Simulation summary

Calculations on rhombohedral LiOsF6 [#148] with HSE yield a cell volume V (hexagonal axes) of 336.8 Å³, a number of formula units Z of 3 and a volume per atom of 14.03 Å³.